We ran PBEsol on AuKO<sub>2</sub> (C2/m) and found that its longitudinal speed of sound in a polycrystal is 3.373 km/s, its transverse speed of sound in a polycrystal is 1.646 km/s and its elastic Debye temperature is 215.8 K.
When MnOSn<sub>3</sub> (Pm-3m) is calculated with MACE-MPA-0 (machine-learned potential), the longitudinal speed of sound in a polycrystal is 4.080 km/s, the transverse speed of sound in a polycrystal is 1.909 km/s and the elastic Debye temperature is 231.0 K.
We ran PBEsol on Fe<sub>2</sub>Pd (Cmmm) and found that its longitudinal speed of sound in a polycrystal is 5.242 km/s, its transverse speed of sound in a polycrystal is 2.360 km/s and its elastic Debye temperature is 340.2 K.
When InMn<sub>5</sub> (Cmmm) is calculated with PBEsol, the longitudinal speed of sound in a polycrystal is 6.000 km/s, the transverse speed of sound in a polycrystal is 3.321 km/s and the elastic Debye temperature is 477.1 K.